1. CdMg2Se4Zn (Amm2): GGA-PBEsol cell volume 410.3 Å³, number of formula units Z 2
2. Ag3F7Mg2 (I4/mmm): r²SCAN unit cell volume 303.8 Å³, number of atoms in the cell 24, volume per atom 12.66 Å³
3. Hf2N2Po (C2/c): r2SCAN+rVV10 cell volume V 377.8 Å³, number of atoms in the cell 20
4. KAuCl2 (Amm2): SevenNet-l3i5 (machine-learned potential) cell volume (Z = 2) 215.5 Å³